Calculated properties

The (110) surface of CaMgAuIn (C2/m) (8.2 Å film) was studied in rMS-RPBEl (remark: doubtful: it includes the strain energy of another functional's geometry), where its surface energy equals 0.91 J/m².
Within DFT (r2SCAN), the (001) surface of Co2P (Pnma) is found to have a surface energy of 2.00 J/m².
The (301) surface of TlAgZnSiS4 (I-4) was studied in r2SCAN+rVV10, where its surface energy equals 0.42 J/m².
Within DFT (r2SCAN), the (100) facet of O3 V2 (C2/m, no. 12) (9.9 Å thick film) is found to have a surface energy of 1.17 J/m².
Within DFT (r2SCAN), the (103) surface of Sc2MgZn3 (P4/mmm) is found to have a surface energy of 1.26 J/m².
Within DFT (r2SCAN), the (120) facet of ordered Zr0.5Ti0.5CrGe (Pmn2_1, no. 31) is found to have a surface energy of 1.65 J/m².
The (20-21) facet of As1 Sc2 Te1 (P6_3/mmc, no. 194) was studied in DFT (PBEsol), where its surface energy equals 0.98 J/m².
Within SevenNet-l3i5 (machine-learned potential), the (110) facet of La1 Zn4 (Cmcm, no. 63) (5.3 Å thick film) (remark: doubtful) is found to have a surface energy of 0.55 J/m².
The (100) facet of C4 Co1 Sc3 (Immm, no. 71) (terminated by C4 Co1 Sc3 over C4 Co1 Sc3) was studied in DFT (r2SCAN), where its surface energy equals 2.26 J/m².
The (11-20) facet of As1 C2 Ge1 Zr4 (P-6m2, no. 187) (8.4 Å thick film) was studied in BEEF-vdW (remark: doubtful: it includes the strain energy of another functional's geometry), where its surface energy equals 1.93 J/m².
Within DFT (r2SCAN), the (111) surface of Cr2B (I4/mcm) (no spin) is found to have a surface energy of 3.92 J/m².
The (201) facet of ordered Hf0.5Zr2Ti0.5Si2 (P4/m, no. 83) (terminated by 2 Si over 2 Zr) was studied in DFT (r2SCAN), where its surface energy equals 1.96 J/m².
Within DFT (r2SCAN), the (01-18) surface of Sc8HfN6 (R-3) is found to have a surface energy of 2.22 J/m².
The (102) facet of Ba1 In1 Zn1 (Pnma, no. 62) was studied in DFT (r2SCAN), where its surface energy equals 0.59 J/m².
Within PET-MAD-S 1.6 (machine-learned potential), the (100) facet of Mo1 Ta1 (C2/m, no. 12) (7.9 Å thick film) is found to have a surface energy of 3.15 J/m².
The (110) surface of zinc-blende BePo (F-43m) (10.3 Å film) was studied in DFT (PBEsol), where its surface energy equals 0.42 J/m².
Within DFT (r2SCAN), the (0001) surface of Os4GeSi3 (R3) (remark: may be polar) is found to have a surface energy of 2.33 J/m².
The (0001) facet of C1 N1 Ta6 (P-31c, no. 163) was studied in DFT (r2SCAN), where its surface energy equals 2.80 J/m².
Within DFT (r2SCAN), the (100) facet of O10 Sn3 Ti2 (Cmm2, no. 35) is found to have a surface energy of 1.05 J/m².
Within DFT (r2SCAN), the (001) facet of Al3 Si2 Tb2 (C2/m, no. 12) (terminated by Si over Tb) is found to have a surface energy of 1.28 J/m².
Within r2SCAN+U, the (101) facet of La1 O8 P2 V1 (C2, no. 5) (terminated by 4 O over P) is found to have a surface energy of 0.81 J/m².
Within rev-vdW-DF2, the (110) facet of Ba1 P1 Pd1 (I4_1md, no. 109) (12.4 Å thick film) (remark: doubtful: it includes the strain energy of another functional's geometry) is found to have a surface energy of 0.79 J/m².
The (110) facet of Co1 Pd3 (P4/mmm, no. 123) (3.8 Å thick film) was studied in HSE12s (remark: doubtful: it includes the strain energy of another functional's geometry), where its surface energy equals 1.48 J/m².
The (100) facet of CsCl-type VMn was studied in DFT (r2SCAN), where its surface energy equals 2.25 J/m².
The (010) surface of RhIrSe3 (Pca21) was studied in r2SCAN+rVV10, where its surface energy equals 0.89 J/m².
The (001) facet of Co2 Ho1 Si2 (I4/mmm, no. 139) (terminated by a half-occupied layer of Ho over Si) was studied in DFT (r2SCAN), where its surface energy equals 2.00 J/m².
The (11-20) facet of Ge5 Ti1 U3 (P6_3/mcm, no. 193) was studied in DFT (r2SCAN), where its surface energy equals 1.37 J/m².
The (111) facet of Ge1 Rh1 V1 (F-43m, no. 216) was studied in r2SCAN+rVV10 (remark: may be polar), where its surface energy equals 2.30 J/m².
Within DFT (r2SCAN), the (0001) facet of Mg2 Rh3 Te1 (P-3m1, no. 164) (terminated by a half-occupied layer of Te over Rh) is found to have a surface energy of 1.12 J/m².
Within DFT (r2SCAN), the (111) facet of Heusler Co2MnSb (Fm-3m, no. 225) (terminated by a half-occupied layer of Mn over Co) is found to have a surface energy of 2.11 J/m².
The (010) facet of Ca1 P4 (P2_1/c, no. 14) (7.7 Å thick film) was studied in hybrid DFT (HSE06), where its surface energy equals 0.86 J/m².
The (10-11) facet of Ga2 Pu1 (P6/mmm, no. 191) (terminated by Ga over Pu) was studied in DFT (r2SCAN), where its surface energy equals 0.97 J/m².